First-principles data

| crystal | space group | method | remark | magnetic moment [μB per formula unit] |
|---|---|---|---|---|
| Co1 Ta1 W1 | P3m1 | r²SCAN | another spin order may be lower | 1.45 |
| Mo1 S2 Te2 V1 | Cm | rev-vdW-DF2 | another spin order may be lower | 0.69 |
| Br3 Mn1 Rb1 | P63/mmc | PBEsol | not the ground state | 5.0 |
| CsCrCl3 | C2/c | r²SCAN+U | - | 0.00 |
| KNpO3 | Pm-3m | r²SCAN | - | 0.00 |
| B8 Bi1 F32 Ga7 | I-42m | r²SCAN | the magnetic order is undecided | 2.00 |
| Si1 Te2 | Fdd2 | r²SCAN+rVV10 | - | 0.00 |
| Co2 Pr1 Si2 | I4/mmm | HSEsol | other calculations of this phase find no net moment | 2.00 |
| Cr1 P1 Rh5 | P4/mmm | r²SCAN | - | 0.00 |
| osbornite (TiN) | - | optB86b-vdW | - | 0.00 |
| Co1 Ni1 | R-3m | MS1 | - | 2.46 |
| Se2 Sn3 Te1 | P-3m1 | vdW-DF3-opt2 | - | 0.00 |
| Ba1 Cd18 Se36 Zn17 | I-42m | r²SCANh | - | 0.00 |
| C8 Dy1 La3 | P4/mmm | r²SCAN | 4f moments left out | 0.00 |
| Cu3 Mg1 O14 V4 | P1 | r²SCAN+U+rVV10 | the magnetic order is undecided | 1.00 |
| Cr1 F6 Sr1 | R-3m | rSCAN | another spin order may be lower | 2.0 |
| Ba6 Ga4 O15 Sc2 | P2/c | r²SCAN | - | 0.00 |
| Fe2P2O7 | C2/m | PBEsol | other calculations of this phase find no net moment | 8.00 |
| Cu1 Li2 Si1 | F-43m | PBEsol | - | 0.00 |
| F6 Fe1 Mg1 | R-3 | r²SCAN | doubtful: two programs disagree under PBEsol; another spin order may be lower | 4.0 |
| Co1 Cr1 Mn2 N1 | P4/mmm | r²SCAN | - | 5.96 |
| Sc11Ga20WO48 | P1 | r²SCAN | - | 3.00 |
| Ba3AsN | P63/mmc | r²SCAN+rVV10 | - | 0.00 |
| Nb1 O4 V1 | I-4m2 | r²SCAN | another spin order may be lower | 1.95 |
| Pu2Ni2Sn | P4/mbm | r²SCAN | not the ground state | 10.18 |
| Ca3 K1 N1 | P63/mmc | r²SCAN+rVV10 | - | 0.00 |
| Nb1 Re1 Ta2 | Fm-3m | r²SCAN | - | 0.00 |
| Cd1 F6 In1 Li1 | R3 | r²SCAN | - | 0.00 |
| Ag1 Cu5 Ni1 | R3m | PBEsol | - | 0.21 |
| Ge1 In1 Pd5 | P4/mmm | r²SCAN | - | 0.00 |
| Ge2 La2 N5 V1 | P-421m | r²SCAN | - | 0.00 |
| Hf7 N8 | P-1 | r²SCAN | - | 0.00 |